DFT results

With HSE06, we obtain for the V(La)-Si(La) complex in A-type La₂O₃ (remark: the host may rearrange around Si_La–v_La(+1); Si_La–v_La can rearrange into a lower defect; shallow levels aren't counted) a maximum stable charge of 1 e.
Calculations on AuAlSe₂ [P4₂/m] (600 K) with r2SCAN+rVV10 yield a lattice thermal conductivity of 1.2 W/m-K, a phonon thermal conductivity of the isotopically pure crystal of 1.2 W/m-K, a lattice thermal conductivity of a polycrystal with 100 nm grains of 0.98 W/m-K, a thermal diffusivity α (lattice only) of 0.78 mm²/s, an isochoric heat capacity per unit volume of 1.48 MJ/(m³ K) and a specific-heat-weighted anharmonic phonon linewidth in percent of frequency of 4.4.
Calculations on Cd3SeTe2 [Immm] with PBEsol yield a mean atomic volume of 25.5 Å^3/atom.
With HSE06, we obtain for CaAg2GeS4 [I222] a calculated lowest direct bandgap of 1.745 eV and a directional harmonic mean hole mass ⟨1/mh*⟩⁻¹ of 0.406 m₀.
Calculations on BaPd₂H₄ [I4₁/a] with r2SCAN yield a mean net atomic charge of Ba from Bader analysis of 1.38 e, a mean net atomic charge of Pd from Bader analysis of -0.08 e and a mean net atomic charge of H from Bader analysis of -0.31 e.
Calculations on CsPb₂F₅ [I4/mmm] (+1.6% [100] uniaxial strain) with PBEsol yield a mean atomic volume of 19.5 Å^3/atom.
With r2SCAN, we obtain for the Sr(Zr)-Ca(Zr) complex in monoclinic ZrO₂ (remark: the host may rearrange around Ca_Zr–Sr_Zr(-2)) a metastable (2−/−) CTL above the VBM of 0.42 eV and a metastable (3−/2−) CTL above the VBM of 1.52 eV.
With r2SCAN, we obtain for the beta-B₂O₃(100) surface [Cmc2₁] (outermost layer O, subsurface B) a position of filled surface states above the valence band edge of 0.29 eV, an energy of the lowest unoccupied surface state below the CBM of 0.97 eV and an average surface stress (fxx + fyy)/2 (positive in tension) of -3.0 N/m.